Cu₈HfSi₃S₁₂ [P1] / B3LYP / magnetic moment 0.00 μB per formula unit
Ag₂ReI₆ [R3̄] / r²SCAN+rVV10 / magnetic moment per formula unit 0.00 μB
CuCrP₂S₆ [C2] / r²SCAN+rVV10 (remark: the magnetic order is undecided) / magnetic moment per formula unit 0.00 μB
InGa2Br8 [C2/m] / r²SCAN+rVV10 / magnetic moment 0.00 μB/formula unit
Cs₃Co₂F₉ [C2/c] / r²SCAN+U (remark: the magnetic order is undecided) / total spin moment 8.00 μB/formula unit
MgMnRh₂ [Fm3̄m] / DFT (LDA) (remark: not the ground state) / magnetic moment 3.56 μB per formula unit
Rh₂Pt₈Sb [C2/m] / DFT-r2SCAN / total magnetic moment per formula unit 3.33 μB
K₂AuPuO₆ [I4/mmm] / r²SCAN+U / magnetic moment 0.00 μB/formula unit
UPtGe [P-62m] / DFT-PBEsol (remark: another spin order may be lower) / total spin moment per formula unit 2.34 μB
Sc₂CdO [R3̄m] / DFT-r2SCAN / magnetic moment 0.00 μB/formula unit
AcNi2Sn2 [P4/nmm] / DFT-r2SCAN / total spin moment per formula unit 0.00 μB
chalcopyrite BeSiAs₂ / DFT-r2SCAN / magnetic moment 0.00 μB per formula unit
Y3MgSn2 [Pmmn] / DFT-r2SCAN (remark: the magnetic order is undecided) / net moment per formula unit 0.68 μB
Na₂Ca₅O₅ [I4/mmm] / DFT-r2SCAN / M_tot 0.00 μB per formula unit
Cu₂Ta₄O₁₁ [C222₁] / DFT-HSE06 / magnetic moment 0.00 μB per formula unit
Cd2ZnAsI3 [Amm2] / DFT-r2SCAN / magnetic moment per formula unit 0.00 μB
NiTiCl₆ [R3] / PBE+D3(BJ) (remark: another spin order may be lower) / total spin moment 2.0 μB per formula unit
CsMnH3 [P63/mmc] / DFT-r2SCAN / net moment per formula unit 0.00 μB
Cu₂Ru₂O₅ [P1̄] / DFT-r2SCAN / net moment 0.03 μB/formula unit
Zr₅MoZn₄ [P4/mmm] / DFT-r2SCAN / total spin moment 0.00 μB/formula unit
Li₃₁Mg₇Mn₆N₂₆ [P1] / r²SCANh (remark: the magnetic order is undecided) / total magnetic moment 9.00 μB per formula unit
CdMnSi [P4/nmm] / PBEsol+SOC (remark: not the ground state) / total magnetic moment 2.12 μB/formula unit
γ′-Fe4N [Pm-3m] / r²SCAN+rVV10 / magnetic moment per formula unit 10.87 μB
MnSnSe₄ [P2/m] / PBEsol+SOC (remark: other calculations of this phase find no net moment) / total magnetic moment 2.85 μB/formula unit